Simulation summary

tetragonal Sc$_{2}$Co in I4/mcm, #140; DFT (r2SCAN); total magnetic moment: 0.00 μB/formula unit